Calculated properties

sodium tetratellurite (P-1) was studied in r2SCAN, where its elastic tensor component C11 equals 113 GPa, its elastic tensor component C12 equals 14.3 GPa, its elastic tensor component C13 equals 18.1 GPa, its elastic tensor component C22 equals 50.1 GPa, its elastic tensor component C23 equals 15.0 GPa and its elastic tensor component C33 equals 59.6 GPa.